| compound | symmetry | functional | result |
|---|---|---|---|
| Yb2Cu2Al | Immm | DFT (r2SCAN) | occupation n_5d per Yb atom 1.9; normalized first moment of the occupied Yb 5d projected density of states about E$_{F}$ -2.62 eV; occupation n_4f per Yb atom 13.7; normalized first moment of the occupied Yb 4f projected density of states about E$_{F}$ -0.35 eV; occupation n_3d per Cu atom 9.7; normalized first moment of the occupied Cu 3d projected density of states about E$_{F}$ -3.34 eV |
| film of tetragonal Y$_{2}$BiO$_{2}$(101) on orthorhombic platinum silicide (011) | - | r2SCAN+rVV10 | interfacial work of separation 1.66 J/m2; smallest cross-interface atomic separation 1.69 Å; contact potential difference Φ(Y$_{2}$BiO$_{2}$) − Φ(PtSi) -2.84 eV |